DFT results

According to HSE06, manganese thiogallate (I-4) (temperature: 300) has a relative contribution of four-phonon processes to the scattering of heat-carrying modes at 300 K, from the Boltzmann transport equation with HSE06 of 10.0 % and a mean free path above which phonons carry half of the heat at 300 K (Boltzmann transport, HSE06) of 127.0 nm.
At the HSE06 level, Sn5Te6 (C2/m) (temperature: 300) shows a relative contribution of four-phonon processes to the scattering of heat-carrying modes at 300 K, from the Boltzmann transport equation with HSE06 of 13.6 %, a mean free path above which phonons carry half of the heat at 300 K (Boltzmann transport, HSE06) of 8.6 nm and a relative increase in HSE06 κph at T = 300 K with all elements monoisotopic of 0.3 %.